Simulation summary

r²SCAN run on EuSi(PO4)2 (C2/m) finished: electron effective mass along [010] = 0.50 m0, effective mass of electrons at an angle of 17° to the normal of the ab plane = 0.52 m0, effective electron mass at 17° to the a direction = 0.59 m0
r²SCAN run on LiNdP4N8 (Pnma), at 600 K finished: lattice thermal conductivity (k_L) = 4.8 W/(m·K), k_L (no isotope scattering) = 4.9 W/(m·K), κ_ph with boundary scattering for 100 nm grains = 3.5 W/(m·K), thermal diffusivity α (lattice only) = 1.6 mm²/s, heat capacity at constant volume (C_v) = 3.06 MJ/(m³ K), specific-heat-weighted anharmonic phonon linewidth in percent of frequency = 1.7
r²SCAN+rVV10 run on CuZn (110)/MgTiO3 (10−14) interface (remark: this method failed a lab check: a work of adhesion's change between two substrates) finished: interface separation energy = 0.90 J m⁻², work of adhesion W_ad (at most 2γ_metal) = 0.90 J m⁻², angle of contact = 116 deg
r²SCAN run on Y3GaS6(110) surface (Cmc21), S-terminated, with Y, S and S beneath finished: surface relaxation Δz of the outer S atoms (relative to the slab center, outward positive) = 0.04 angstrom
r²SCAN run on PdIn on AlN(000-1) finished: interfacial energy = 2.07 J m⁻²
r²SCAN + SOC run on Ba3SrSn2 (Ibam) (remark: The undoped crystal's own electrons and holes change the coefficient by 10 μV/K or more up to 10¹⁸ per cm³ at 300 K, up to 10¹⁹ at 600 K and up to 10²⁰ at 900 K, and the second set's often at heavier doping and lower temperature too. Those values hang on the gap, and on giving electrons and holes the same relaxation time. r2SCAN usually makes a gap too narrow) finished: intrinsic Seebeck coefficient along the a axis at room temperature = -97 μV K⁻¹, intrinsic Seebeck coefficient along the a axis at 600 K = 31 μV K⁻¹, intrinsic Seebeck coefficient along the a axis at 900 K = 94 μV K⁻¹, Seebeck coefficient along b at zero doping and T = 600 K = -273 μV K⁻¹, Seebeck coefficient along b at zero doping and T = 900 K = -229 μV K⁻¹
r²SCAN run on Ba2Pd4SbAs3 (P-4m2) finished: mean atomic volume = 22 Å3/atom
r²SCAN run on La7Hf (Fm-3m) finished: magnitude of the spin contribution to the hafnium magnetic moment in the presence of SOC = 0.40 Bohr magnetons